Computed values

| Compound | Space group | Theory | Remark | Net moment [μB/formula unit] |
|---|---|---|---|---|
| EuMg2NbN4 | Fmm2 | r²SCAN | - | 6.0 |
| La4ZnIn | C2/m | r²SCAN | - | 2.44 |
| potassium hexachloromanganate(IV) | Fm-3m | r2SCAN+U | - | 0.00 |
| FeBi2 | I4/mcm | HSE06 | other calculations of this phase find no net moment | 3.02 |
| Na2UO4 | Pbca | r²SCAN | - | 0.00 |
| NaLi3Zn2Cl8 | P21/m | r2SCAN+rVV10 | - | 0.00 |
| FeSeSN3Cl2 | P-1 | r2SCANh | another spin order may be lower | 3.00 |
| HfTi2O6 | Pbcn | HSE06 | - | 0.00 |
| Mg2IrO4 | Pbam | r²SCAN | the magnetic order is undecided | 1.00 |
| CrMn2Ga | Fm-3m | PBEsol+SOC | doubtful: the result may owe much to the strain of another method's geometry | 3.85 |
| Cu2Mo4O13 | P-1 | r²SCAN | - | 0.00 |
| Ba2Ge | Pnma | r2SCAN+rVV10 | - | 0.00 |
| Cd4MnS4Se | I-4 | PBEsol | other calculations of this phase find no net moment | 5.0 |
| zeta-Ta4C3 | R-3m | r2SCAN+rVV10 | - | 0.00 |
| Cs2KMoBrCl5 | I4mm | BLYP | another spin order may be lower | 3.0 |
| Sc2TiLaO6 | R3 | r²SCAN | another spin order may be lower | 1.0 |
| La2LuTh4N7 | P1 | r²SCAN | - | 0.00 |
| Ni4Cu3 | I4/mmm | r²SCAN | other calculations of this phase find no net moment | 2.22 |
| TaVSSe3 | P3m1 | rev-vdW-DF2 | another spin order may be lower | 0.58 |
| La2TiN3H | Immm | r²SCAN | - | 0.00 |
| Co3Pt | I4/mmm | r²SCAN | - | 6.08 |
| Ca3LaAs3 | R3c | r²SCAN | - | 0.00 |
| CoPt | Pm-3m | PBE | another spin order may be lower | 2.27 |
| Co3PdNi | R3m | MGGAC | another spin order may be lower | 6.54 |
| hexagonal FeScO3 | - | r2SCAN+U | - | 0.00 |
| Pb2Sb2Te5 | P-3m1 | HSE06+D3 | - | 0.00 |
| KBa2Br5 | P21/c | r²SCAN | - | 0.00 |
| MoO3 | Pc | r2SCAN+rVV10 | - | 0.00 |
| Mn3Ti3O8 | P2221 | r2SCAN+U | - | 3.00 |
| L12 Ni3Fe | - | PBE | - | 4.85 |
| FeCo4 | C2/m | PBE | - | 9.07 |
| CoPt3Mn4 | C2/m | HSE06 | not the ground state | 19.73 |